Crystal, Space group, System, Theory, Remark, Result
In3ZrSe6, P2_1/m, -, r2SCAN+rVV10, -, indium 5s density of states at the Fermi energy per eV per indium atom 0.050; indium 5p density of states at the Fermi energy per eV per indium atom 0.057; zirconium 4d density of states at the Fermi energy per eV per zirconium atom 0.10; selenium 4p density of states at the Fermi energy per eV per selenium atom 0.29
ZnAlMoO4, Cmcm, -, r2SCAN+U, -, closest Al–O contact distance 1.73 Å; closest Zn–O contact distance 1.89 Å; closest Mo–O contact distance 2.11 Å
AgCu2TeO6, C2/c, "neutral Ag monovacancy (V_{Ag}), in the silver-rich limit", r2SCAN, -, formation energy E_f 1.74 eV
Mg2Ge3O8, C2/m, -, r2SCAN, -, peak center of the strongest Raman line 699 cm-1; percent of the area under the Raman spectrum due to the strongest band 47; Raman scattering efficiency of the most intense mode 69 ×10⁻⁹ per cm per sr; total Raman efficiency S_tot 150 ×10⁻⁹ per cm per sr; average electronic dielectric constant 3.28
BiNiSe, P2_13, -, r2SCAN, the magnetic order is undecided, magnetic moment per atom 0.04 Bohr magnetons per atom
non-crystalline Sn0.54Al0.24Zn0.22O1.66, -, -, r2SCAN+rVV10, a learned potential made the glass; this method failed its lab check; its conductivities tend to be low, vibrational thermal conductivity at 600 K in the Allen–Feldman model 0.951 W/(m·K)
RbLiCoO3, Cmcm, -, r2SCAN+U shifted to the HSE06 gap, -, refractive index along the a axis at 589 nm 2.57; nb(589 nm) 2.28; index of refraction along c at a wavelength of 589 nm 2.78
Rb3La2YS6, C2/m, -, r2SCAN+rVV10, -, energy above hull (E_hull) 7 meV atom⁻¹; cohesive energy per atom 4.99 eV atom⁻¹; ρ_calc 3.86 g/cm^3